Simulation summary

| Crystal | Space group | Functional | Calculated least direct gap [eV] | Calculated band gap with spin-orbit coupling [eV] |
|---|---|---|---|---|
| triclinic C₁₄H₁₃IN₂PdS | P1̄ | r2SCAN+rVV10 | 1.60 | 1.51 |